Computed values

With r2SCAN meta-GGA, we obtain for Hf4BC2 (space group Cmcm) a convex hull distance ΔE<sub>hull</sub> of 85 meV atom⁻¹, an E<sub>coh</sub> per atom of 7.50 eV/atom, a N(E<sub>F</sub>) of 0.42 per eV per atom, an unrenormalised electronic heat capacity coefficient of 6.86 mJ/(mol K²), a density of 12.45 g cm⁻³ and a ΔH<sub>f</sub> (incl. SOC) of -0.810 eV/atom.